- B1 CdS: DFT-PBE cell volume V (Z = 4) 166.8 Å³